DFT results

orthorhombic BaIn$_{2}$S$_{2}$Se$_{2}$ in No. 66 by PET-OMAD-S (machine-learned potential) → cell volume 817.0 Å³, number of atoms in the cell 28
ZrNiH2 in Cmmm by GGA-PBEsol → unit cell volume 138.1 Å³, number of formula units Z 4, volume per atom 8.634 Å³
monoclinic O$_{5}$TeTi in No. 14 by r²SCAN → unit cell volume 310.8 Å³, number of formula units Z 4
Li4SrBi2 in P63/mmc by r2SCANh → unit cell volume 344.3 Å³, number of formula units Z 2
orthorhombic AlBIn$_{2}$Sb$_{4}$ in No. 25 by GGA-PBEsol → volume of the conventional unit cell 231.8 Å³, number of formula units Z 1, volume per atom 28.98 Å³
rhombohedral Ba$_{6}$Mn$_{2}$N$_{6}$O in No. 148 by GGA-PBEsol → unit cell volume (hexagonal axes) 905.3 Å³, number of atoms in the cell 45
tetragonal AgBa$_{2}$O$_{4}$Y in No. 123 by rSCAN → volume of the conventional unit cell 160.4 Å³, number of formula units Z 1
hcp Cu by r²SCAN → unit cell volume 22.99 Å³, number of atoms in the cell 2
olivine Er$_{2}$S$_{4}$Zn by r²SCAN → volume of the conventional unit cell (Z = 4) 653.2 Å³, volume per atom 23.33 Å³
monoclinic CsO$_{6}$Pb$_{2}$Re in No. 11 by r²SCAN → cell volume V (20 atoms) 452.0 Å³
tetragonal Au$_{2}$CdPd$_{6}$Zn$_{3}$ in No. 107 by r2SCAN+rVV10 → cell volume V 359.2 Å³, number of atoms in the cell 24
V4Fe4BiSb3 in P-43m by SevenNet-0 (machine-learned potential) → unit cell volume 200.9 Å³, number of atoms in the cell 12
Al4PAs2Sb in R3m by SevenNet-0 (machine-learned potential) → unit cell volume (hexagonal axes) 580.8 Å³, number of atoms in the cell 24, volume per atom 24.20 Å³
trigonal As$_{2}$O$_{6}$Rb$_{3}$Sc in No. 164 by r²SCAN → cell volume V (Z = 1) 211.4 Å³
HfPtGe in Pnma by r²SCAN → volume of the conventional unit cell 201.5 Å³, number of formula units Z 4
tetragonal AgCl$_{6}$Cs$_{2}$Sb in No. 123 by GGA-PBEsol → unit cell volume 301.4 Å³, number of formula units Z 1
rhombohedral Ir$_{6}$Ta$_{7}$ in No. 166 by r²SCAN → unit cell volume (hexagonal axes) 639.6 Å³, number of atoms in the cell 39
TiVC2 in P4/mmm by r2SCAN-L → cell volume (4 atoms) 38.16 Å³, volume per atom 9.539 Å³
rhombohedral As$_{4}$BGa$_{3}$ in No. 160 by SevenNet-l3i5 (machine-learned potential) → conventional cell volume (hexagonal axes, Z = 3) 507.7 Å³, volume per atom 21.15 Å³
Zr4CuSi in P4/mcc by r²SCAN → unit-cell volume 231.5 Å³, number of atoms in the cell 12, volume per atom 19.29 Å³
orthorhombic La$_{5}$PRh$_{4}$ in No. 71 by r²SCAN → cell volume (Z = 2) 494.6 Å³
tetragonal Au$_{2}$Mg$_{3}$Pt in No. 123 by PET-OMAD-S (machine-learned potential) → conventional cell volume 99.45 Å³, number of formula units Z 1, volume per atom 16.57 Å³
hexagonal HfTe in No. 187 by HSE → unit cell volume 46.40 Å³, number of atoms in the cell 2
monoclinic Al$_{19}$Co$_{6}$ in No. 12 by r²SCAN → cell volume (Z = 4) 1417 Å³
monoclinic Ca$_{5}$CdO$_{6}$ in No. 8 by MACE-MPA-0 (machine-learned potential) → cell volume V (24 atoms) 398.8 Å³
cubic Ag$_{5}$Mg in No. 216 by HISS → unit cell volume 466.5 Å³, number of formula units Z 4
trigonal Mg$_{3}$S$_{5}$Se$_{3}$Zn$_{5}$ in No. 156 by GGA-PBEsol → unit-cell volume (16 atoms) 345.9 Å³, volume per atom 21.62 Å³
rhombohedral FeMn$_{3}$Mo$_{2}$ in No. 166 by PET-OMat-S (machine-learned potential) → volume of the unit cell (hexagonal axes) 221.3 Å³, number of formula units Z 3, volume per atom 12.29 Å³
face-centered cubic Ta by r²SCAN → unit cell volume (4 atoms) 74.65 Å³
Cs2H2FBr3 in Fmm2 by rSCAN → cell volume (Z = 4) 1032 Å³
monoclinic Ra$_{2}$Rb$_{2}$S$_{3}$ in No. 12 by PET-MAD-S 1.6 (machine-learned potential) → conventional cell volume 592.4 Å³, number of atoms in the cell 14, volume per atom 42.32 Å³
Bi5Sb3Se12 in Pm by r²SCAN → unit cell volume 588.9 Å³, number of formula units Z 1, volume per atom 29.45 Å³